Task: estimate the MACE-MPA-0 (machine-learned potential) result for the scandium zirconium silicide ScZrSi4 (F-43m).
Answer: formation energy per atom -0.28 eV/atom

Task: estimate the r²SCAN+rVV10 result for a random solid solution of Al0.244In0.756Sb (F-43m).
Answer: formation energy per atom -0.20 eV/atom

Task: estimate the DFT (r2SCAN) result for the potassium silver fluoride KAg5F8 (P1).
Answer: formation energy per atom -1.49 eV/atom

Task: estimate the DFT (r2SCAN) result for MgGa2GeO6 (R3).
Answer: formation energy per atom -2.19 eV/atom